Computed values

Al2Au4Y3 in #38; r2SCAN meta-GGA; Y 4d PDOS at E_F (states/eV/Y atom): 1.01; Au 5d PDOS at E_F (states/eV/Au atom): 0.089; Al 3p PDOS at E_F (states/eV/Al atom): 0.63
Zn3Al5 in P4/mmm; r2SCAN meta-GGA; Zn 3d PDOS at E_F (states/eV/Zn atom): 0.010; Al 3p PDOS at E_F (states/eV/Al atom): 0.26
AlRuCoGe in #216; r2SCAN meta-GGA; Co 3d PDOS at E_F (states/eV/Co atom): 0.36; Ru 4d PDOS at E_F (states/eV/Ru atom): 0.41; Al 3p PDOS at E_F (states/eV/Al atom): 0.080; Ge 4s PDOS at E_F (states/eV/Ge atom): 0.059; Ge 4p PDOS at E_F (states/eV/Ge atom): 0.11
GaSr2N in #62; r²SCAN+rVV10; Sr 4d PDOS at E_F (states/eV/Sr atom): 0.31; Ga 4s PDOS at E_F (states/eV/Ga atom): 0.009; Ga 4p PDOS at E_F (states/eV/Ga atom): 0.57; N 2p PDOS at E_F (states/eV/N atom): 0.15